First-principles data

Formula; Symmetry; Theory; Vibrational entropy at 50 K [J/(mol K)]; Vibrational entropy at 100 K [J/(mol K)]; Vibrational entropy at 200 K [J/(mol K)]; Vibrational entropy at 298 K [J/(mol K)]; Vibrational entropy at 600 K [J/(mol K)]; Vibrational entropy at 1000 K [J/(mol K)]
MnTe6O13; R-3; r2SCAN+U; 48; 144; 326; 472; 776; 1020